Simulation summary

When CeHfF₇ [P2₁, no. 4] is calculated with r2SCAN+U, the opposite-spin valence band edge below the VBM is 4.33 eV and the spin splitting between the conduction band edges is 0.84 eV.

We ran r2SCAN on FrAm(SO₄)₂ [P1̄, no. 2] and found that its opposite-spin valence band edge below the VBM is 1.79 eV and its spin splitting between the conduction band edges is 2.56 eV.

When TlPb2NpCl8 [P2/m] is calculated with r2SCAN+U, the opposite-spin valence band edge below the VBM is 1.13 eV and the spin splitting between the conduction band edges is 0.03 eV.

When LaMn₂AmO₆ [Pmc2₁, no. 26] is calculated with r2SCAN+U, the opposite-spin valence band edge below the VBM is 0.01 eV and the spin splitting between the conduction band edges is 0.61 eV.